[r2SCAN] Sr5Ag4In in P4/mmm: imaginary part of the interband dielectric function at 0.5 eV = 44, imaginary part of the interband dielectric function at 0.75 eV = 25, imaginary part of the interband dielectric function at 1 eV = 13, imaginary part of the interband dielectric function at 1.25 eV = 8.2, imaginary part of the interband dielectric function at 1.5 eV = 5.9, imaginary part of the interband dielectric function at 2 eV = 8.0
[r²SCAN+rVV10] Pnma PtSi(100) on P4/nmm PbBrF(001) (remark: this method failed a lab check: work of separation): work of separation = 0.32 J/m2
[MS2] Pb4S3Se in P21/m, (100) slab, 7.9 Å thick film (remark: doubtful: it includes the strain energy of another functional's geometry): specific surface energy = 0.42 J/m2
[PBEsol+DMFT] TaMoSSe3 in P3m1: largest screened d-shell local moment in the paramagnetic phase = 0.151 μ_B, maximum equal-time d-shell moment = 1.819 μ_B, m*/m_band = 1.070
[r2SCAN] Ti4AuAsN2 in P-6m2: electronic density of states N(EF) with SO coupling = 0.41 per eV per atom
[r²SCAN+rVV10] Na3Bi2VSe6 in C2/m: magnetic moment per atom = 0.17 μB/atom
[HSE06] Cu6ZnGa in P-6m2: near-Fermi-level density of states (DOS, window half-width ≈ 0.4 eV) = 0.238 states/eV per atom
[HSE06] NaNiCo2F8 in Cmmm: largest sphere-integrated Co moment magnitude = 2.94 μ_B, largest sphere-integrated Ni moment magnitude = 1.75 μ_B, largest sphere-integrated F moment magnitude = 0.13 μ_B
[r2SCAN] Hf2ZrNi2AuZn3 in Amm2: electronic density of states N(EF) with SO coupling = 0.57 per eV per atom
[r²SCAN+rVV10] C12H8CoN4O2 in P21/c: C46 = 17.2 GPa
[rev-vdW-DF2] W2Ta3Ni in P4/mmm, +6.75% shear strain between [001] and [100]: near-Fermi-level density of states (DOS, window half-width ≈ 0.2 eV) = 0.947 states/eV per atom
[r2SCAN] ZnTaO3 in P-1: conduction-band Fröhlich electron–phonon coupling constant = 1.81, e⁻ polaron binding energy = 128 meV, electron polaron mass = 0.81 m_e, Fröhlich coupling constant α for holes = 2.77, E_bind of the hole polaron = 194 meV, averaged LO-phonon energy ELO = 69 meV
[r²SCAN+rVV10] NiRhTe4 in P2/m: EFG tensor eigenvalue Vzz for Ni = 1.30 ×10²¹ V/m², EFG asymmetry (Ni) = 0.30, absolute value of the nuclear quadrupole coupling constant of nickel = 5.10 MHz, highest zero-field quadrupole resonance frequency of the Ni nuclei = 2.59 MHz, EFG tensor eigenvalue Vzz for Rh = 3.01 ×10²¹ V/m², EFG asymmetry (Rh) = 0.17
[HSE06 with r²SCAN's spin-orbit shift] ZrSeS on Mo0.25W0.75Te2 (remark: unreliable, as it has next to no gap): calculated energy gap of Mo0.25W0.75Te2 = 1.223 eV, calculated energy gap of ZrSeS = 1.376 eV
[HSEsol] ZrRuCoGe in F-43m: magnetic moment per atom = 0.25 μB/atom
[r2SCAN] Y6PdBi2 in P-62m, (10-10) slab, 14.5 Å thick film: mean nearest-neighbor separation = 3.054 Å, vertical distance between the film's topmost and bottommost nuclei = 12.78 Å, shortest nearest-neighbor distance = 2.829 Å